## calcium metagermanate perovskite in Pnma, copper on the calcium site, site fraction 1/8
DFT-HSE06 results
computed occupied-unoccupied gap: 2.891 eV
total spin magnetic moment of the cell: 1 Bohr magnetons
maximum spin magnetic moment on a single atom: 0.772 Bohr magnetons